r2SCAN+rVV10 run on BiSeCl (bismuth selenochloride) in Pnma finished: K_0 = 27 GPa